We ran r2SCAN+rVV10 on C2/m HgCdO2(100) on Fm-3m GeTe(100) and found that its separation work is 0.71 J/m^2, its shortest interatomic distance across the interface is 1.79 Å and its potential step due to the interface dipole is 0.01 eV.
When Cr(110) in contact with NaTaO3(120) is calculated with r2SCAN+rVV10 (remark: this method failed a lab check: a work of adhesion's change between two substrates), the ideal work of separation (W_sep) is 1.71 J/m^2, the work of adhesion (limited to the metal's work of cohesion) is 1.71 J/m^2 and the equilibrium wetting angle θeq is 117 degrees.
We ran r2SCAN+rVV10 on a film of ZrB2(0001) (P6/mmm) on Nb4O5(100) (P42/nmc) and found that its separation work is 4.49 J/m^2, its shortest interatomic distance across the interface is 2.16 Å and its ΔΦ (film relative to the substrate) is 1.86 eV.
We ran r2SCAN+rVV10 on a film of YP(100) (Fm-3m) on HfSiO4(110) (I41/amd) (remark: this method failed a lab check: work of separation) and found that its separation work is 0.61 J/m^2.